Computed values

## RuBiAsO in P4/nmm
r2SCAN results
permittivity at 633 nm (ε1): 12
permittivity at 633 nm (ε2): 20

## Ca2PtSn2 in C2/m
r2SCAN results
permittivity at 633 nm (ε1): 0.43
permittivity at 633 nm (ε2): 14

## Rh2TiGa in Fm-3m
r2SCAN results
permittivity at 633 nm (ε1): 19
permittivity at 633 nm (ε2): 18

## Sr2Sc2Bi2P in I4/mmm
r2SCAN+rVV10 results
permittivity at 633 nm (ε1): 10
permittivity at 633 nm (ε2): 11

## Ca2Zn3Ga5 in P-4m2
r2SCAN results
permittivity at 633 nm (ε1): -2.1
permittivity at 633 nm (ε2): 35

## Fe5Al3 in Cmmm
r2SCAN results
permittivity at 633 nm (ε1): 2.7
permittivity at 633 nm (ε2): 15

## ScVFe in Imma
r2SCAN results
permittivity at 633 nm (ε1): -5.0
permittivity at 633 nm (ε2): 24

## LiBaGe2 in Pnma
r2SCAN results
permittivity at 633 nm (ε1): 8.2
permittivity at 633 nm (ε2): 8.4

## Ti3NbB4 in Pm
r2SCAN results
permittivity at 633 nm (ε1): 8.3
permittivity at 633 nm (ε2): 20

## CeCd3 in Fm-3m
r2SCAN results
permittivity at 633 nm (ε1): -3.3
permittivity at 633 nm (ε2): 19

## Nb14ZnSn in P4/mmm
r2SCAN results
permittivity at 633 nm (ε1): -8.4
permittivity at 633 nm (ε2): 27

## La3Pd5 in P-62m
r2SCAN results
permittivity at 633 nm (ε1): 5.5
permittivity at 633 nm (ε2): 15